DFT results

ScZrCoCu (space group F-43m)
functional: r²SCAN
mean Bader charge (Sc): 1.48 e
mean Bader charge (Zr): 1.29 e
mean Bader charge (Co): -1.47 e
mean Bader charge (Cu): -1.30 e

CsRb2Te2 (space group Cmcm)
functional: r2SCAN+rVV10
mean Bader charge (Cs): 0.75 e
mean Bader charge (Rb): 0.76 e
mean Bader charge (Te): -1.14 e

rhombohedral VKFr2F6 (space group R-3m)
functional: r2SCAN+U
mean Bader charge (Fr): 0.94 e
mean Bader charge (K): 0.89 e
mean Bader charge (V): 2.11 e
mean Bader charge (F): -0.81 e

triclinic C13H11N3O2S (space group P-1)
functional: r2SCAN+rVV10
mean Bader charge (C): 0.03 e
mean Bader charge (H): 0.07 e
mean Bader charge (O): -1.36 e
mean Bader charge (N): -0.54 e
mean Bader charge (S): 3.09 e

monoclinic C13H10FNO (space group P21)
functional: r2SCAN+rVV10
mean Bader charge (C): 0.16 e
mean Bader charge (H): 0.11 e
mean Bader charge (O): -1.23 e
mean Bader charge (N): -1.33 e
mean Bader charge (F): -0.69 e

Ca2FeO4 (space group Cmce)
functional: r2SCAN+U
mean Bader charge (Ca): 1.59 e
mean Bader charge (Fe): 1.96 e
mean Bader charge (O): -1.28 e

orthorhombic CuK3Ge4 (space group Pmmn)
functional: r²SCAN
mean Bader charge (K): 0.78 e
mean Bader charge (Cu): -0.20 e
mean Bader charge (Ge): -0.53 e

orthorhombic InRuLa2 (space group Cmcm)
functional: r²SCAN
mean Bader charge (La): 1.17 e
mean Bader charge (Ru): -1.62 e
mean Bader charge (In): -0.72 e

rhombohedral Pb3Li8 (space group R-3m)
functional: r²SCAN
mean Bader charge (Li): 0.85 e
mean Bader charge (Pb): -2.27 e

orthorhombic AgPd4W (space group Pmmm)
functional: r²SCAN
mean Bader charge (W): 0.97 e
mean Bader charge (Pd): -0.27 e
mean Bader charge (Ag): 0.10 e

monoclinic KN2H6Cl (space group C2/c)
functional: r2SCAN+rVV10
mean Bader charge (K): 0.86 e
mean Bader charge (N): -1.18 e
mean Bader charge (H): 0.39 e
mean Bader charge (Cl): -0.82 e

YScPt2 (space group Amm2)
functional: r²SCAN
mean Bader charge (Y): 1.74 e
mean Bader charge (Sc): 1.67 e
mean Bader charge (Pt): -1.71 e

Mg4Rh5Ir (space group P4/mmm)
functional: r²SCAN
mean Bader charge (Mg): 1.58 e
mean Bader charge (Rh): -1.24 e
mean Bader charge (Ir): -0.15 e

tetragonal CdO (space group I4/mcm)
functional: r²SCAN
mean Bader charge (Cd): 1.23 e
mean Bader charge (O): -1.23 e

tetragonal Bi4MgBa2Li3 (space group P-4m2)
functional: r2SCAN+rVV10
mean Bader charge (Li): 0.86 e
mean Bader charge (Ba): 1.27 e
mean Bader charge (Mg): 1.48 e
mean Bader charge (Bi): -1.65 e

orthorhombic Zn3Ni2Ba (space group Cmcm)
functional: r²SCAN
mean Bader charge (Ba): 1.14 e
mean Bader charge (Ni): -0.43 e
mean Bader charge (Zn): -0.09 e

Sr2Au2Ge (space group C2/m)
functional: r²SCAN
mean Bader charge (Sr): 1.42 e
mean Bader charge (Au): -1.12 e
mean Bader charge (Ge): -0.59 e

rhombohedral Ga4Rh2NiY (space group R-3m)
functional: r²SCAN
mean Bader charge (Y): 1.67 e
mean Bader charge (Ni): -0.18 e
mean Bader charge (Rh): -1.00 e
mean Bader charge (Ga): 0.13 e

L21 AlZrNi2
functional: r²SCAN
mean Bader charge (Ni): -1.34 e
mean Bader charge (Zr): 1.53 e
mean Bader charge (Al): 1.15 e

tetragonal TaTiGe2Sb2 (space group P4mm)
functional: r²SCAN
mean Bader charge (Ti): 1.29 e
mean Bader charge (Ta): 1.05 e
mean Bader charge (Ge): -0.52 e
mean Bader charge (Sb): -0.65 e

monoclinic C16H16BrNO (space group P21)
functional: r2SCAN+rVV10
mean Bader charge (C): 0.09 e
mean Bader charge (H): 0.07 e
mean Bader charge (O): -1.26 e
mean Bader charge (N): -1.34 e
mean Bader charge (Br): -0.07 e

orthorhombic RuLa (space group Pnma)
functional: r²SCAN
mean Bader charge (La): 1.24 e
mean Bader charge (Ru): -1.24 e

monoclinic MoCoSr2O6 (space group P21/c)
functional: r2SCAN+U
mean Bader charge (Sr): 1.64 e
mean Bader charge (Co): 1.45 e
mean Bader charge (Mo): 2.88 e
mean Bader charge (O): -1.27 e

monoclinic USc2K3Te6 (space group C2/m)
functional: r2SCAN+rVV10
mean Bader charge (K): 0.79 e
mean Bader charge (Sc): 1.72 e
mean Bader charge (U): 1.72 e
mean Bader charge (Te): -1.25 e